At the r2SCAN+rVV10 level, Cr (100)/TaO2 (100) shows a shortest distance across of 1.87 Å and a contact potential of -0.47 eV.
According to r2SCAN+rVV10, Pa-3 FeS2(100) on P-4m2 AlInP2(001) [zincblende (100)] has a shortest distance across of 2.49 Å.
At the r2SCAN+rVV10 level, TaSi2 (10-11)/InNbO4 (010) shows a shortest distance across of 1.70 Å and an interface dipole of 0.71 eV.
At the r2SCAN+rVV10 level, Fd-3m HfMo2(111) on Pnma BaSi2O5(100) shows a shortest distance across of 2.16 Å and an interface dipole of 2.42 eV.
According to r2SCAN+rVV10, WN (0001)/Ag2SO4 (001) has a shortest distance across of 2.08 Å and an interface dipole of -0.03 eV.
According to r2SCAN+rVV10, MoGe2 (001)/ScAuSn (110) has a shortest distance across of 2.58 Å and an interface dipole of -0.02 eV.
According to r2SCAN+rVV10, TaAs (001)/Hf3AlN (010) has a shortest distance across of 2.85 Å.
According to r2SCAN+rVV10, TiSi2 (001) (Fddd)/SnO2 (100), lattice match 3 has a shortest distance across of 1.70 Å and an interface dipole of -2.20 eV.